Calculated properties

[r2SCAN] hexagonal Ba₅Nb₂O₉ [P6₃/mmc]: E_f = -2.96 eV atom⁻¹